## Nb4InC2P (space group P-6m2, No. 187)
r²SCAN results
nearest-neighbour Nb–C distance: 2.18 Å
nearest-neighbour Nb–P distance: 2.55 Å
nearest-neighbour Nb–In distance: 3.05 Å

## Sr2Pt4Zn3Ga (space group P-4m2)
r²SCAN results
nearest-neighbour Pt–Zn distance: 2.53 Å
nearest-neighbour Pt–Ga distance: 2.54 Å
nearest-neighbour Sr–Zn distance: 3.27 Å

## Pd2Bi (space group I4/mmm, No. 139)
r²SCAN results
nearest-neighbour Pd–Bi distance: 2.82 Å

## ReO2Br2 (space group I4/mmm, No. 139)
r²SCAN+rVV10 results
nearest-neighbour Re–O distance: 1.86 Å
nearest-neighbour Re–Br distance: 2.47 Å

## BaMgBiF (space group P4/nmm, No. 129)
r²SCAN+rVV10 results
nearest-neighbour Ba–F distance: 2.67 Å
nearest-neighbour Mg–Bi distance: 2.94 Å

## La3BiTe2 (space group P-3m1)
r²SCAN+rVV10 results
nearest-neighbour La–Te distance: 3.25 Å
nearest-neighbour La–Bi distance: 3.27 Å

## K2HgSnTe2Se2 (space group Fmm2, No. 42)
r²SCAN+rVV10 results
nearest-neighbour Sn–Se distance: 2.56 Å
nearest-neighbour Hg–Se distance: 2.76 Å
nearest-neighbour Sn–Te distance: 2.78 Å
nearest-neighbour K–Se distance: 3.49 Å

## MgInBi (space group Pnma)
r²SCAN+rVV10 results
nearest-neighbour Mg–Bi distance: 2.98 Å
nearest-neighbour In–Bi distance: 3.14 Å

## SrLaZn4 (space group P6/mmm, No. 191)
r²SCAN results
distance between nearest zinc atoms: 2.67 Å
nearest-neighbour La–Zn distance: 3.16 Å
nearest-neighbour Sr–Zn distance: 3.46 Å

## Zr3Ru2Pt (space group P4/mmm, No. 123)
r²SCAN results
nearest-neighbour Zr–Ru distance: 2.82 Å
nearest-neighbour Zr–Pt distance: 2.89 Å

## Co2TiSn (space group P63/mmc, No. 194)
r²SCAN results
distance between nearest cobalt atoms: 2.26 Å
nearest-neighbour Co–Ti distance: 2.55 Å
nearest-neighbour Co–Sn distance: 2.62 Å

## C8H10N4O4 (space group P-1, No. 2)
r²SCAN+rVV10 results
nearest-neighbour H–O distance: 0.97 Å
nearest-neighbour H–N distance: 1.02 Å
nearest-neighbour C–H distance: 1.08 Å
nearest-neighbour C–O distance: 1.22 Å
nearest-neighbour C–N distance: 1.29 Å

## Hf4C2N (space group C2/m, No. 12)
r²SCAN results
nearest-neighbour Hf–C distance: 2.23 Å
nearest-neighbour Hf–N distance: 2.27 Å

## InGaNpCl6 (space group P42nm)
r²SCAN+U results
nearest-neighbour Np–Cl distance: 2.60 Å
nearest-neighbour Ga–Cl distance: 2.83 Å
nearest-neighbour In–Cl distance: 3.09 Å

## Ba3CeNp2O9 (space group P-3m1, No. 164)
r²SCAN results
nearest-neighbour Np–O distance: 2.21 Å
nearest-neighbour Ce–O distance: 2.23 Å
nearest-neighbour Ba–O distance: 3.12 Å

## Ba4LaTiNb3O15 (space group P3m1)
r²SCAN results
nearest-neighbour Nb–O distance: 1.86 Å
nearest-neighbour Ti–O distance: 1.87 Å
nearest-neighbour La–O distance: 2.45 Å
nearest-neighbour Ba–O distance: 2.71 Å

## MnRuPtAl (space group F-43m, No. 216)
r²SCAN results
nearest-neighbour Mn–Pt distance: 2.62 Å
nearest-neighbour Mn–Ru distance: 2.62 Å
nearest-neighbour Ru–Al distance: 2.62 Å

## Cs2NpO2(SO4)2 (space group P21/c, No. 14)
r²SCAN+U results
nearest-neighbour S–O distance: 1.45 Å
nearest-neighbour Np–O distance: 1.76 Å
nearest-neighbour Cs–O distance: 3.07 Å

## ZrCo6Ga6 (space group Immm, No. 71)
r²SCAN results
distance between nearest cobalt atoms: 2.45 Å
nearest-neighbour Co–Ga distance: 2.48 Å
nearest-neighbour Zr–Ga distance: 2.83 Å

## TiO2 (space group Pnma)
r²SCAN results
nearest-neighbour Ti–O distance: 1.90 Å

## In2TeO6 (space group Pnnm, No. 58)
r²SCAN results
nearest-neighbour Te–O distance: 1.91 Å
nearest-neighbour In–O distance: 2.11 Å

## YIrSn (space group Pnma, No. 62)
r²SCAN results
nearest-neighbour Ir–Sn distance: 2.69 Å
nearest-neighbour Y–Ir distance: 2.91 Å

## La4Zn3In5 (space group Pm, No. 6)
r²SCAN results
nearest-neighbour Zn–In distance: 2.80 Å
distance between nearest indium atoms: 2.92 Å
nearest-neighbour La–Zn distance: 3.16 Å

## Y3Ir2Si4 (space group C2/m, No. 12)
r²SCAN results
nearest-neighbour Ir–Si distance: 2.31 Å
nearest-neighbour Y–Si distance: 3.08 Å
nearest-neighbour Y–Ir distance: 3.09 Å

## RhPtAl2 (space group I4/mmm, No. 139)
r²SCAN results
nearest-neighbour Pt–Al distance: 2.63 Å
nearest-neighbour Rh–Al distance: 2.63 Å

## YSe (space group P-6m2, No. 187)
r²SCAN results
nearest-neighbour Y–Se distance: 2.93 Å

## Fe13Si2 (space group P-1, No. 2)
r²SCAN results
distance between nearest iron atoms: 2.44 Å
nearest-neighbour Fe–Si distance: 2.44 Å

## Ba3Cr2O8 (space group C2, No. 5)
r²SCAN+U results
nearest-neighbour Cr–O distance: 1.68 Å
nearest-neighbour Ba–O distance: 2.63 Å

## Hf4PdC2 (space group Cmcm, No. 63)
r²SCAN results
nearest-neighbour Hf–C distance: 2.27 Å
nearest-neighbour Hf–Pd distance: 2.63 Å

## Li2AgScBr6 (space group R3)
r²SCAN+rVV10 results
nearest-neighbour Sc–Br distance: 2.64 Å
nearest-neighbour Li–Br distance: 2.66 Å
nearest-neighbour Ag–Br distance: 2.75 Å

## (NH4)2Cu(PO3F)2·2H2O (space group C2/m)
r²SCAN+U+rVV10 results
nearest-neighbour H–O distance: 0.98 Å
nearest-neighbour N–H distance: 1.02 Å
nearest-neighbour P–O distance: 1.51 Å
nearest-neighbour P–F distance: 1.59 Å
nearest-neighbour Cu–O distance: 1.98 Å

## LaGdO2Cl2 (space group P4mm)
r²SCAN results
nearest-neighbour Gd–O distance: 2.30 Å
nearest-neighbour La–O distance: 2.37 Å
nearest-neighbour Gd–Cl distance: 3.13 Å
nearest-neighbour La–Cl distance: 3.15 Å